Compound	Symmetry	Functional	Specific heat c_v at 298 K [J g⁻¹ K⁻¹]
rhombohedral mercury(II) orthoborate	R-3c	r2SCAN+rVV10	0.260
triclinic AsS4Y	P-1	r2SCAN+rVV10	0.457